| compound | space group | method | result |
|---|---|---|---|
| orthorhombic Ag2SeSnTe2 | Cmc2_1, #36 | r2SCAN+rVV10 | second-order elastic constant C11 59.9 GPa; second-order elastic constant C12 39.1 GPa; second-order elastic constant C13 34.8 GPa; second-order elastic constant C22 60.6 GPa; second-order elastic constant C23 33.0 GPa; second-order elastic constant C33 74.1 GPa |
| orthorhombic Ba-Ag-Au compound Ba2AgAu3 | Fmmm, #69 | r²SCAN | second-order elastic constant C44 15.8 GPa; second-order elastic constant C55 20.8 GPa; second-order elastic constant C66 21.2 GPa |